Calculated properties

tavorite-type LiCo(SO4)F
functional: r2SCAN+U
first-neighbor distance r(S–O): 1.47 Å
first-neighbor distance r(Li–F): 1.82 Å
first-neighbor distance r(Co–F): 1.99 Å

Co2Ni9Ga [P4/mmm]
functional: DFT-r2SCAN
first-neighbor distance r(Co–Ni): 2.46 Å
first-neighbor distance r(Ni–Ga): 2.47 Å
shortest Ni–Ni distance: 2.47 Å